Computed values

formula; symmetry; system; functional; result
trigonal Al1 Hf36 P17 Sn18; P3̄m1; -; DFT (r2SCAN); magnetic moment 0.00 μB/atom
tetragonal SiSe₂ (silicon diselenide); I4/mcm; arsenic dopant on a selenium site; r²SCAN+rVV10 with HSE06 band edges; "number of unpaired electrons (q = 0) 1; number of unpaired electrons (q = -1) 0.00"